compound  symmetry  theory  E − E(P4322 ordering) [meV per atom]
SiGe  Pmma, orthorhombic  DFT (PBEsol)  0.057